formula, space group, system, method, result
Ag2AuPS4, Fmm2, -, DFT-HSE06, high-frequency dielectric constant ε∞ 6.14; refractive index 2.48; birefringence δ 0.204; normal-incidence reflectance below the band gap 0.181; electronic polarizability 26.9 Å³ per formula unit
NpOCl3, P42/mnm, -, r2SCAN+rVV10 shifted to the HSE06 gap, refractive index extrapolated to infinite wavelength 2.00; high-frequency dielectric constant ε∞ 4.00; refractive index at 589 nm 2.09; Δn (long-wavelength limit) 0.002; optical birefringence at 589 nm 0.008; direct optical absorption onset E_onset at 1 μm⁻¹ 2.70 eV
SrAl2Y, Fm-3m, -, DFT (LDA), wavenumber of the lowest-lying optical phonon at the Brillouin zone centre (negative if imaginary) 144.3 cm⁻¹
Mg4Cu2Zn(0001) surface, R-3m, 21.1 Å thick, HSEsol, mean density of states in a window of roughly ±0.2 eV centred on EF 0.290 states/eV per atom